monoclinic SiAs (C2/m), As vacancy, site 4i at 0.35 0 0.95 | r2SCAN+rVV10 with HSE06 band edges (remark: further charges may be stable) | E_ZPL (electron capture, initial charge 0): 1.00 eV | structural relaxation energy after a defect of charge 0 captures an electron: 0.17 eV | mean energy of the phonons coupled to electron capture by a center of charge 0: 32 meV | lower bound to the Huang-Rhys S factor for electron capture at a centre in charge state 0: 5.3 | classical electron capture barrier for charge state 0: 1.05 eV | peak emission energy E_em for electron capture at charge 0 (if radiative): 0.84 eV
CaLaPt4 (F-43m) | r2SCAN meta-GGA | reflectivity (450 nm): 48 % | reflectivity (550 nm): 59 % | reflectivity (633 nm): 57 % | reflectivity (650 nm): 56 %
AgP10 (P-1) | r2SCAN+rVV10 | hole DOS effective mass: 3.4 mₑ | N_v at 300 K: 1.6e+20 per cm³ | energy spacing of the two uppermost valence bands: 0.19 eV
BaYb6Si7O24 (P21/m) | r2SCAN meta-GGA | minimum silicon–oxygen bond distance d_min: 1.61 Å | minimum ytterbium–oxygen bond distance d_min: 2.17 Å | minimum barium–oxygen bond distance d_min: 2.69 Å
Mg2Al2Se5 (P-3m1) | r2SCAN+rVV10 | rms thermal displacement of Mg atoms parallel to c at 298 K: 0.118 Å | root-mean-square displacement of magnesium perpendicular to the c axis at 298 K: 0.111 Å | rms thermal displacement of Al atoms parallel to c at 298 K: 0.101 Å | root-mean-square displacement of aluminum perpendicular to the c axis at 298 K: 0.098 Å | rms thermal displacement of Se atoms parallel to c at 298 K: 0.099 Å | root-mean-square displacement of selenium perpendicular to the c axis at 298 K: 0.098 Å
Zr2SSe2Te (Cm), -1.5% uniaxial strain along [010] | r2SCAN+D3(BJ) | lowest optical phonon frequency at Γ (imaginary shown as negative): 65.03 1/cm
Ti2Ru4BeSi(105) surface (I41/amd) | r2SCAN meta-GGA | surface energy: 2.6 J/m^2
C10H9N3O2S (P-1) | r2SCAN+rVV10 | 2p-projected electron count per C site in the occupied bands: 2.8 | normalized first moment of the occupied C 2p projected density of states about the VBM: -4.87 eV | 1s-projected electron count per H site in the occupied bands: 0.7 | normalized first moment of the occupied H 1s projected density of states about the VBM: -5.93 eV | 2p-projected electron count per O site in the occupied bands: 4.8 | normalized first moment of the occupied O 2p projected density of states about the VBM: -3.51 eV
La3As2Sb (P-3m1) | HSEsol | V/N: 30 Å³ per atom
AgZnCr4Se8 (F-43m) | r2SCAN meta-GGA | single-crystal elastic constant C11: 99.5 GPa | single-crystal elastic constant C12: 62.1 GPa | single-crystal elastic constant C44: 23.9 GPa
AlCrNi2C (P4/mmm) | r2SCAN meta-GGA | net magnetic moment μ: 0.3 μ_B/atom
columbite-type MgV2O6 | r2SCAN meta-GGA | κ_L along the highest-κ direction at 300 K (r2SCAN, BTE): 7.07 W/mK